DFT results

Task: estimate the r2SCAN with spin–orbit coupling result for Cs2NaLi3Sb2 [Pm].
Answer: r2SCAN gap with SOC 1.12 eV

Task: estimate the HSE result for a Ho atom occupying an Ag lattice site in AgGaTe3Zn [Cm] (remark: further charges may be stable; 4f levels left out).
Answer: (2+/0) CTL above the VBM 0.80 eV and (2+/0) CTL below the CBM 0.18 eV